DFT results

VW₃Cr₂B₄ in Amm2, #38 was studied in r2SCAN, where its E_hull equals 0.0 meV per atom, its cohesive energy equals 6.50 eV/atom, its N(E_F) equals 0.44 per eV per atom, its bare electronic specific heat coefficient γ equals 10.4 mJ/(mol K²), its D_calc equals 12.12 g/cm³ and its ΔH_f (incl. SOC) equals -0.459 eV/atom.
Sc₄CoSb in C2/c, #15 was studied in r2SCAN, where its E_hull equals 54 meV per atom, its cohesive energy equals 4.39 eV/atom, its N(E_F) equals 0.52 per eV per atom, its bare electronic specific heat coefficient γ equals 7.32 mJ/(mol K²), its D_calc equals 4.58 g/cm³ and its ΔH_f (incl. SOC) equals -0.497 eV/atom.
Within a learned potential, harmonic, at constant volume, without any electrons' part, on a structure that the potential relaxed and DFT didn't, KNa₃CaFe₃P₄O₁₆ in Pm, #6 is found to have a MLIP harmonic C_V(298 K) of 490 J/(mol K).
BaZr5O11 in P21/c was studied in a learned potential, harmonic, on a structure that the potential relaxed and DFT didn't, where its first phononic band gap edge ratio from a machine-learned interatomic potential (upper/lower, 1 when there is no gap) equals 1.05, its zero-point energy from a machine-learned potential equals 65.3 meV per atom and its vibrational entropy at 298 K by a learned potential equals 338 J/(mol K).
Within r2SCAN+U, EuVSiO5 in P-1 is found to have an E_hull of 0.0 meV per atom, a N(E_F) of 0.59 per eV per atom, a bare electronic specific heat coefficient γ of 11.12 mJ/(mol K²) and a D_calc of 5.51 g/cm³.
Sr₂Au₃GaSn₄ in P-4m2, #115 was studied in r2SCAN, where its E_hull equals 7 meV per atom, its cohesive energy equals 3.52 eV/atom, its N(E_F) equals 0.32 per eV per atom, its bare electronic specific heat coefficient γ equals 7.5 mJ/(mol K²), its D_calc equals 8.67 g/cm³ and its ΔH_f (incl. SOC) equals -0.555 eV/atom.
Mg₂Sb in P4/nmm, #129 was studied in r2SCAN, where its E_hull equals 143 meV per atom, its cohesive energy equals 2.28 eV/atom, its N(E_F) equals 0.37 per eV per atom, its bare electronic specific heat coefficient γ equals 2.64 mJ/(mol K²), its D_calc equals 3.94 g/cm³ and its ΔH_f (incl. SOC) equals -0.287 eV/atom.
Ti₂MoMn in P4/mmm, #123 was studied in r2SCAN, where its E_hull equals 28 meV per atom, its cohesive energy equals 4.65 eV/atom, its N(E_F) equals 1.24 per eV per atom, its bare electronic specific heat coefficient γ equals 11.64 mJ/(mol K²) and its D_calc equals 6.53 g/cm³.
Mn₂Pd₂PtCu₂ in C2/m, #12 was studied in r2SCAN, where its E_hull equals 66 meV per atom, its cohesive energy equals 4.38 eV/atom, its N(E_F) equals 0.43 per eV per atom, its bare electronic specific heat coefficient γ equals 7.07 mJ/(mol K²), its D_calc equals 10.97 g/cm³ and its ΔH_f (incl. SOC) equals -0.355 eV/atom.
Within r2SCAN, α-Na₂MgPb is found to have a C_v(50 K) of 43.6 J/(mol K), a C_v(100 K) of 75.2 J/(mol K), a C_v(200 K) of 92.0 J/(mol K), a C_v(298 K) of 96.0 J/(mol K), a C_v(600 K) of 98.8 J/(mol K) and a C_v(1000 K) of 99.6 J/(mol K).
Sc₄SiC₂S in P-6m2, #187 was studied in r2SCAN, where its E_hull equals 71 meV per atom, its cohesive energy equals 5.94 eV/atom, its N(E_F) equals 0.09 per eV per atom, its bare electronic specific heat coefficient γ equals 1.60 mJ/(mol K²) and its D_calc equals 3.43 g/cm³.
Nb2Si2CGe3 in Cmm2 (on the lattice of Pb2Si2CGe3) was studied in PBEsol+DMFT, where its Sommerfeld constant equals 19.064 mJ/(mol K²).
Ca₃Pt₂Zn₄ in C2/m, #12 was studied in r2SCAN, where its E_hull equals 73 meV per atom, its cohesive energy equals 3.22 eV/atom, its N(E_F) equals 0.46 per eV per atom, its bare electronic specific heat coefficient γ equals 9.72 mJ/(mol K²), its D_calc equals 6.84 g/cm³ and its ΔH_f (incl. SOC) equals -0.592 eV/atom.
Within r2SCAN, VFe4Ni15 in P4/mmm is found to have an E_hull of 12 meV per atom, a cohesive energy of 4.79 eV/atom, a N(E_F) of 0.60 per eV per atom, a bare electronic specific heat coefficient γ of 28.0 mJ/(mol K²) and a D_calc of 8.83 g/cm³.
Nb₂WS₆ in C2/m, #12 was studied in r2SCAN+rVV10, where its E_hull equals 113 meV per atom, its cohesive energy equals 5.50 eV/atom, its N(E_F) equals 0.34 per eV per atom, its bare electronic specific heat coefficient γ equals 7.11 mJ/(mol K²), its D_calc equals 5.33 g/cm³ and its ΔH_f (incl. SOC) equals -1.003 eV/atom.
Co₂Pd₂O₇ in Fd-3m, #227 was studied in r2SCAN+U, where its C_v(50 K) equals 23 J/(mol K), its C_v(100 K) equals 77 J/(mol K), its C_v(200 K) equals 161 J/(mol K), its C_v(298 K) equals 206 J/(mol K), its C_v(600 K) equals 253 J/(mol K) and its C_v(1000 K) equals 266 J/(mol K).
Within r2SCAN+rVV10, amorphous Al₂O₃–Na₂O–P₂O₅–SiO₂ (49.1 mol% Al₂O₃, 22.7 mol% Na₂O, 10 mol% P₂O₅, 18.2 mol% SiO₂) (remark: a learned potential made the glass) is found to have a phonon contribution to the entropy at 300 K of 1.95 k_B per atom and a ZPE of 88.7 meV per atom.
ZnIn₂Se₂S₂ in P1, #1 was studied in r2SCAN+rVV10, where its phonon contribution to the entropy (T = 50 K) equals 36.4 J/(mol K), its phonon contribution to the entropy (T = 100 K) equals 93.8 J/(mol K), its phonon contribution to the entropy (T = 200 K) equals 184.8 J/(mol K), its phonon contribution to the entropy (T = 298 K) equals 247.8 J/(mol K), its phonon contribution to the entropy (T = 600 K) equals 365.4 J/(mol K) and its phonon contribution to the entropy (T = 1000 K) equals 453.6 J/(mol K).
YCuSnSe₃ in P2₁/m, #11 was studied in r2SCAN, where its phonon contribution to the entropy (T = 50 K) equals 40.8 J/(mol K), its phonon contribution to the entropy (T = 100 K) equals 104.4 J/(mol K), its phonon contribution to the entropy (T = 200 K) equals 193.8 J/(mol K), its phonon contribution to the entropy (T = 298 K) equals 250.8 J/(mol K), its phonon contribution to the entropy (T = 600 K) equals 353.4 J/(mol K) and its phonon contribution to the entropy (T = 1000 K) equals 429.6 J/(mol K).
CaSb in P63/mmc was studied in PBEsol, where its lowest zone-centre optic mode frequency (negative when imaginary) equals 57.22 1/cm, its orientation-averaged linear thermal expansion coefficient α_L(300 K) equals 16.02 10⁻⁶/K, its basal-plane linear expansion coefficient α_⊥ at 300 K equals 9.077 10⁻⁶/K, its linear thermal expansivity along c at 300 K equals 29.91 10⁻⁶/K, its average Grüneisen parameter at 300 K equals 1.534 and its constant-pressure heat capacity (Cp) at 300 K equals 49.34 J/(mol K).
Within r2SCAN, LaCeHgO2 in I4mm is found to have an E_hull of 0.0 meV per atom, a cohesive energy of 5.46 eV/atom, a N(E_F) of 0.47 per eV per atom, a bare electronic specific heat coefficient γ of 5.50 mJ/(mol K²), a D_calc of 7.80 g/cm³ and a ΔH_f (incl. SOC) of -2.678 eV/atom.
MnRhPdZn in F-43m, #216 was studied in r2SCAN, where its E_hull equals 12 meV per atom, its cohesive energy equals 4.08 eV/atom, its N(E_F) equals 0.26 per eV per atom, its bare electronic specific heat coefficient γ equals 2.48 mJ/(mol K²) and its D_calc equals 9.80 g/cm³.
Zr₃NiPtAuAl₃ in P-6, #174 was studied in r2SCAN, where its E_hull equals 6 meV per atom, its cohesive energy equals 5.48 eV/atom, its N(E_F) equals 0.43 per eV per atom, its bare electronic specific heat coefficient γ equals 9.09 mJ/(mol K²), its D_calc equals 8.54 g/cm³ and its ΔH_f (incl. SOC) equals -0.874 eV/atom.
Within r2SCAN, NiRhZnGa in Pmmm, #47 is found to have an E_hull of 30 meV per atom, a cohesive energy of 4.09 eV/atom, a N(E_F) of 0.24 per eV per atom, a bare electronic specific heat coefficient γ of 2.28 mJ/(mol K²) and a D_calc of 9.72 g/cm³.
ZrInBi₂ in P4/mmm, #123 was studied in r2SCAN+rVV10, where its E_hull equals 97 meV per atom, its cohesive energy equals 3.65 eV/atom, its N(E_F) equals 0.43 per eV per atom, its bare electronic specific heat coefficient γ equals 4.04 mJ/(mol K²), its D_calc equals 9.94 g/cm³ and its ΔH_f (incl. SOC) equals -0.186 eV/atom.
Within PBEsol+DMFT, LaRhSi2 in Cmcm is found to have a Sommerfeld constant of 5.228 mJ/(mol K²).
Nb₆Mo₃Mn in P2₁/m, #11 was studied in r2SCAN, where its E_hull equals 39 meV per atom, its cohesive energy equals 5.93 eV/atom, its N(E_F) equals 0.77 per eV per atom, its bare electronic specific heat coefficient γ equals 18.3 mJ/(mol K²) and its D_calc equals 8.91 g/cm³.
Cu₂AgSn in Fm-3m, #225 was studied in r2SCAN, where its E_hull equals 100 meV per atom, its cohesive energy equals 3.38 eV/atom, its N(E_F) equals 0.21 per eV per atom, its bare electronic specific heat coefficient γ equals 2.00 mJ/(mol K²), its D_calc equals 9.39 g/cm³ and its ΔH_f (incl. SOC) equals 0.102 eV/atom.
Sc2CrFe3 in P63/mmc was studied in r2SCAN, where its E_hull equals 85 meV per atom, its cohesive energy equals 4.29 eV/atom, its N(E_F) equals 0.70 per eV per atom, its bare electronic specific heat coefficient γ equals 9.96 mJ/(mol K²) and its D_calc equals 5.69 g/cm³.
Within r2SCAN, DyWC₂ in Pnma, #62 (remark: 4f levels left out) is found to have an E_hull of 1 meV per atom, a N(E_F) of 0.28 per eV per atom, a bare electronic specific heat coefficient γ of 2.60 mJ/(mol K²), a D_calc of 11.86 g/cm³ and a ΔH_f (incl. SOC) of -0.392 eV/atom.
Within r2SCAN, Ca₈Mg₂In in Imm2, #44 is found to have an E_hull of 49 meV per atom, a cohesive energy of 2.17 eV/atom, a N(E_F) of 0.88 per eV per atom, a bare electronic specific heat coefficient γ of 22.9 mJ/(mol K²) and a D_calc of 2.03 g/cm³.
V₆InGa in Pm-3, #200 (double counting: fixed, bands: pbesol, kelvin: 600) was studied in PBEsol+DMFT at 600 K with a fixed double counting, where its magnetic-ion contribution to the states at the poorer edge of the DMFT gap (0 if there is no gap or a wide band sets it) equals 0.00 % and its electronic heat capacity coefficient by DMFT equals 80.0 mJ/(mol K²).